First-principles data

r²SCAN+rVV10 with HSE06 band edges run on Fm-3m MgO(100) on P63/mmc SrAgP(10-14), fit 2 finished: valence band step from SrAgP to MgO = -4.06 eV, conduction band step from SrAgP to MgO = 1.69 eV
DFT-r2SCAN run on lithium scandium diphosphate in P2₁ finished: E_form = -2.85 eV/atom
DFT-r2SCAN run on Al₇Ni₂Sc₃ in R3̄m finished: number of electrons in occupied 3d states per Sc atom = 1.8, occupied Sc 3d band centre relative to E_F = -1.53 eV, number of electrons in occupied 3d states per Ni atom = 9.0, occupied Ni 3d band centre relative to E_F = -2.14 eV, number of electrons in occupied 3p states per Al atom = 2.5, occupied Al 3p band centre relative to E_F = -3.49 eV
DFT-PBEsol run on N₂V₃ in R3̄c finished: lowest q = 0 optical phonon frequency ν_opt (minus sign if imaginary) = 219.8 cm^-1, ab-plane electron-phonon resistivity at room temperature = 47.92 μΩ-cm, phonon contribution to the c-axis resistivity at room temperature = 42.90 μΩ-cm, electron-phonon coupling constant λ = 0.595, electron mean free path (EMFP) at room temperature = 2.529 nm
r²SCAN+rVV10 run on rhombohedral trilead bis(orthophosphate) finished: Pugh ratio (K/G) = 5.80, longitudinal wave velocity = 3.63 km s⁻¹, shear-wave speed c_s = 1.36 km s⁻¹, v_m = 1.54 km s⁻¹, Debye temperature T_D = 194 K, minimum lattice thermal conductivity κ_min = 0.63 W/m-K
DFT-r2SCAN run on Al/Si junction, Al(001) on Si(001), with substitutional As on the Si site at the interface, 0.42 x 10^14 cm^-2 (remark: the contact is strongly strained; the reference site may not be converged; an idealized interface; this method failed its lab check) finished: segregation energy from bulk Si = -1.15 eV
DFT-HSE06 run on IrLaPtSi₂ in P4/nmm finished: computed band gap E_g = 0.00 eV
DFT-r2SCAN run on Cu₂Se₂Sr in I4/mmm finished: magnitude of e²qQ/h at the Cu site = 1.17 MHz, highest-frequency Cu NQR line = 0.584 MHz, electric field gradient V_zz at Se = 3.55 ×10²¹ V/m², Se-site field-gradient asymmetry parameter = 0.00
r²SCAN+rVV10 run on K₂SiF₆ (111) (Fm3̄m)/MoS₂ (0001) (P6₃/mmc) interface finished: separation work = 0.238 J/m2, minimum interfacial distance = 3.26 Å, potential step due to the interface dipole = -0.281 eV
r²SCAN+rVV10 run on ErSb (100) (Fm3̄m)/LiI (100) (Fm3̄m) interface (remark: this method failed a lab check: work of separation) finished: separation work = 0.72 J/m2
HLE17 run on ordered In₀.₅Al₀.₅As in P3m1 finished: computed band gap E_g = 0.63 eV
r²SCAN with HSE06 band edges run on Li₃O₆SbZn₂ in C2/m, V_Li, 2a site (0, 0, 0), most favorable growth conditions for the defect (remark: further charges may be stable) finished: E_f(q = +1, E_F = E_VBM) = 2.77 eV, E_f(q = 0, E_F = E_VBM) = 1.88 eV, E_f(q = -1, E_F = E_VBM) = 2.92 eV
DFT-r2SCAN run on MnVCo6Al4 in I4/mmm (remark: doubtful) finished: near-Fermi-level density of states (DOS, window half-width ≈ 0.4 eV) = 0.391 states/eV per atom, spin polarisation in the vicinity of the Fermi level = 51.83 %, highest Γ-point phonon frequency of the simulation cell = 399.8 cm^-1, largest atomic spin magnetic moment = 3.248 μ_B, mixing enthalpy with respect to P4/mmm MnCo₃Al₂ and P4/mmm VCo₃Al₂ = -23.78 meV atom⁻¹
DFT-PBEsol run on CaBi2SnO6 in R3, at 6 GPa (remark: without LO-TO splitting) finished: maximum zone-center phonon frequency (no LO-TO splitting) = 633 cm^-1
r²SCAN+rVV10 run on glassy Si₀.₅₂La₀.₃₅Al₀.₁₃O₀.₉₃₆N₀.₅₅ (remark: a learned potential made the glass) finished: material density = 4.33 g/cm³
DFT-HSE06 run on double perovskite Ca₂INaO₆, N_O, Wyck. 4e, frac. coords [0.18, 0.17, 0.45] finished: trap level E_t − E_v (+1/0) = 1.39 eV, trap depth E_c − E_t (+1/0) = 3.50 eV, trap level E_t − E_v (0/-1) = 2.61 eV, trap depth E_c − E_t (0/-1) = 2.28 eV
DFT-r2SCAN run on H₅LaPt in C2/c finished: ρλ along the worst axis = 91.6 ×10⁻¹⁶ Ω m²
DFT-r2SCAN run on CaSeO3 in Pnma (remark: without LO-TO splitting) finished: maximum zone-center phonon frequency (no LO-TO splitting) = 800 cm^-1
r²SCAN+rVV10 run on C20H20N2O8 in P-1 finished: electric field gradient V_zz at N = -2.51 ×10²¹ V/m², N-site field-gradient asymmetry parameter = 0.91, magnitude of e²qQ/h at the N site = 1.24 MHz, highest-frequency N NQR line = 1.21 MHz
DFT-HSE06 run on GaY₃Zn₂ in P4/mmm finished: lowest q = 0 optical phonon frequency ν_opt (minus sign if imaginary) = 84.46 cm^-1
PBEsol+SOC run on CsKUBr6 in F-43m finished: largest atomic spin magnetic moment = 1.645 μ_B, maximum magnitude of the site-projected orbital moment = 3.026 μ_B
r²SCAN+rVV10 run on Au₂Bi₂CaSr in P3̄m1 finished: PDOS(E_F) of strontium 4d orbitals per eV per atom of Sr = 0.033, PDOS(E_F) of calcium 3d orbitals per eV per atom of Ca = 0.049, PDOS(E_F) of gold 5d orbitals per eV per atom of Au = 0.017, PDOS(E_F) of bismuth 6s orbitals per eV per atom of Bi = 0.010, PDOS(E_F) of bismuth 6p orbitals per eV per atom of Bi = 0.071
vdW-DF2 run on delafossite CoPdO2 in R-3m finished: E_form = -1.13 eV/atom
DFT-HSE06 run on Ba₄Hf₃O₁₀ in I4/mmm, under +2.25% shear between [100] and [001] finished: computed band gap E_g = 5.16 eV